Task: estimate the PET-OMat-S (machine-learned potential) result for NiYP2 (space group I-4m2).
Answer: enthalpy of formation -1.06 eV atom⁻¹

Q: What does DFT (r2SCAN) give for RhNi4Zr (space group F-43m)?
A: The enthalpy of formation is -0.38 eV atom⁻¹.

Q: What does DFT-PBEsol give for UNa2O4 (space group Cmmm)?
A: The enthalpy of formation is -2.58 eV atom⁻¹.
Experiment gives UNa2O4 (α, Pbam) a formation enthalpy of -1897.7 kJ/mol (298 K, recommended average of five determinations, solution calorimetry).

Q: What does SevenNet-l3i5 (machine-learned potential) give for cubic BaTiO3 (space group Pm-3m)?
A: The enthalpy of formation is -3.08 eV atom⁻¹.
Experiment gives BaTiO3 (P4mm) a formation enthalpy of -1659.8 kJ/mol (298 K).